Simulation summary

[r²SCAN] Zn4AuLa2Si3 (space group P-4m2): energy above the ground-state hull = 49 meV per atom, atomisation energy per atom = 3.65 eV per atom, density of states at the Fermi level = 0.22 per eV per atom, band-structure Sommerfeld coefficient γ_band = 5.3 mJ/(mol K²), D_calc = 7.18 g/cm^3, SOC-corrected formation energy = -0.536 eV per atom
[r²SCAN] Ga2ZnPd2Sc (space group P-3m1): energy above the ground-state hull = 87 meV per atom, atomisation energy per atom = 3.87 eV per atom, density of states at the Fermi level = 0.45 per eV per atom, band-structure Sommerfeld coefficient γ_band = 6.42 mJ/(mol K²), D_calc = 7.99 g/cm^3
[r²SCAN] PtRhCa2N (space group P4/mmm): energy above the ground-state hull = 86 meV per atom, atomisation energy per atom = 4.78 eV per atom, density of states at the Fermi level = 0.42 per eV per atom, band-structure Sommerfeld coefficient γ_band = 5.00 mJ/(mol K²), D_calc = 7.12 g/cm^3, SOC-corrected formation energy = -0.730 eV per atom
[r²SCAN] SnCuCa (space group P-6m2): energy above the ground-state hull = 29 meV per atom, atomisation energy per atom = 3.55 eV per atom, density of states at the Fermi level = 0.26 per eV per atom, band-structure Sommerfeld coefficient γ_band = 1.86 mJ/(mol K²), D_calc = 5.43 g/cm^3, SOC-corrected formation energy = -0.472 eV per atom